DFT results

[GGA-PBEsol] trigonal V₂MnBaK₂O₈ [P-3m1], -2% (11-20) biaxial strain (remark: doubtful): hole effective mass (harmonic mean over directions) = 6.647 m_e
[r²SCAN] LaCoGeSi [P21/m]: total magnetic moment per atom = 0.2 μ_B/atom
[vdW-DF-cx] Pd3AgCu2 [P-3m1], +2.4% shear strain between [11-20] and [0001]: DOS near EF (about ±0.2 eV) = 0.473 states/eV per atom
[r2SCAN+rVV10] monoclinic TaZrSe₄ [P2/m]: volume per atom = 24 Å³/atom